Simulation summary

compound & symmetry & case & functional & remark & substitution energy [eV] \\
\hline
Sc2MnS4 & C2/m & Cl substituting for S (4-fold site), 1 in 16 & HSE06 & doubtful: it includes the strain energy of another functional's geometry & 0.4 \\
Al2BP2As & P3m1, trigonal & silicon replacing arsenic (Si_As) (next to 4 Al), site fraction 1/8 & HSE06 & doubtful: it includes the strain energy of another functional's geometry & 2.1 \\
Ir3Si & I4/mcm & Hf substituting for Ir (13-fold site), 1 in 24 & r²SCAN & doubtful & -1.5 \\
monoclinic As2Se3 & - & antimony replacing selenium (Sb_Se) (site 2 of 3), site fraction 1/24 & rVV10 & - & 1.1 \\
Mg2AuZn3 & R-3m & Cd substituting for Mg, 1 in 8 & PET-OMat-S (machine-learned potential) & - & 0.4 \\
Be-Ni-Zn compound Be6NiZn & R-3m, rhombohedral & aluminum replacing beryllium (Al_Be) (next to 10 Be, 1 Ni and 3 Zn), site fraction 1/24 & r²SCAN & doubtful & 0.6 \\
Pd2Ge & P31m & Pt substituting for Ge (site 2 of 2), 1 in 9 & MACE-MPA-0 (machine-learned potential) & - & 1.7 \\
zirconium germanide (Zr5Ge3) & P63/mcm, hexagonal & hafnium replacing zirconium (Hf_Zr) (15-fold site), site fraction 1/20 & r²SCAN & - & 0.3 \\
Ga8PAs6Sb & Pm, monoclinic & bismuth replacing arsenic (Bi_As) (site 6 of 6), site fraction 1/12 & PBEsol & - & 1.1 \\
YSi2 & P6/mmm & Pt substituting for Si, 1 in 16 & optB88-vdW & doubtful: it includes the strain energy of another functional's geometry & -3.4 \\
Nb2C & P-3m1 & Y substituting for Nb, 1 in 18 & HSE06 & - & 1.9 \\
calcium nickel gallium silicide (Ca2Ni3GaSi4) & P-4m2, tetragonal & strontium replacing calcium (Sr_Ca), site fraction 1/8 & r2SCAN+SOC & doubtful: it includes the strain energy of another functional's geometry & 0.5 \\
Ca2AgZn3Sn4 & C222 & Ge substituting for Sn (site 3 of 3), 1 in 12 & PBEsol & - & -0.1 \\
Cd2Sn2As3Sb & C2, monoclinic & phosphorus replacing arsenic (P_As) (site 1 of 2), site fraction 1/12 & PET-MAD-S 1.6 (machine-learned potential) & - & 0.1 \\
ordered In0.1Al0.9Sb & P1, triclinic & magnesium replacing aluminum (Mg_Al) (site 9 of 9), site fraction 1/18 & r2SCAN+D3(BJ)-ATM & - & 0.4 \\
ZnV2O4 & I41/amd & Ga substituting for V, 1 in 8 & HSE06 & doubtful: it includes the strain energy of another functional's geometry & 2.4 \\